First-principles data

r²SCAN run on NaCoGeO4 (No. 11) finished: conventional cell volume = 154.7 Å³, number of atoms in the cell = 14, volume per atom = 11.05 Å³
r²SCAN run on Zn3CdGa2P2N8 (No. 1) finished: conventional cell volume = 176.6 Å³, number of atoms in the cell = 16
PBEsol run on Cs2Pb2Cl3Br3 (Pmmm) finished: cell volume = 380.3 Å³, number of formula units Z = 1, volume per atom = 38.03 Å³
PBE run on LaIrPtSnGe (No. 129) finished: volume of the unit cell (10 atoms) = 207.8 Å³
r²SCAN+rVV10 run on PtSc6Cl10 (No. 2) finished: unit cell volume = 397.5 Å³, number of formula units Z = 1, volume per atom = 23.38 Å³
PBE+D3(BJ) run on alpha-trilithium antimonide finished: conventional cell volume = 146.7 Å³, number of atoms in the cell = 8, volume per atom = 18.34 Å³
r²SCAN+rVV10 run on BiInS2 (R3m) finished: cell volume V (hexagonal axes) = 321.2 Å³, number of formula units Z = 3, volume per atom = 26.77 Å³
vdW-DF-cx run on beryllium hexaaluminate (No. 14) finished: cell volume = 1195 Å³, number of formula units Z = 8